Calculated properties

Hg2SeTe (No. 156)
functional: DFT (LDA)
conventional cell volume: 124.0 Å³
number of formula units Z: 1

SiGeN2O (P21)
functional: MACE-MPA-0 (machine-learned potential)
conventional cell volume: 132.3 Å³
number of formula units Z: 2

Be2Cd2SeS3 (No. 6)
functional: DFT-PBEsol
conventional cell volume: 155.9 Å³
number of atoms in the cell: 8
volume per atom: 19.49 Å³

Ta3PdAu2 (No. 123)
functional: SOGGA11
conventional cell volume: 102.9 Å³
number of formula units Z: 1

Be3Sb2 (No. 206)
functional: DFT-r2SCAN
conventional cell volume (Z = 16): 1529 Å³
volume per atom: 19.11 Å³

RuSn2 (No. 136)
functional: SevenNet-l3i5 (machine-learned potential)
conventional cell volume (6 atoms): 144.9 Å³
volume per atom: 24.14 Å³

RhNiHg2 (P4/mmm)
functional: vdW-DF3-opt2
conventional cell volume: 64.49 Å³
number of atoms in the cell: 4

rock-salt ScN (Fm-3m)
functional: DFT (LDA)
conventional cell volume: 86.99 Å³
number of atoms in the cell: 8

BiThGeTaO8 (I-4)
functional: DFT-HSE06
conventional cell volume: 311.5 Å³
number of formula units Z: 2

(S2Cl3)2(SO4) (No. 5)
functional: PBE+D3
conventional cell volume (Z = 2): 682.2 Å³
volume per atom: 22.74 Å³

MnFe (No. 221)
functional: PET-OMat-S (machine-learned potential)
conventional cell volume (Z = 1): 22.17 Å³

ZrSnO3 (No. 167)
functional: DFT-r2SCAN
conventional cell volume (hexagonal axes, 30 atoms): 416.1 Å³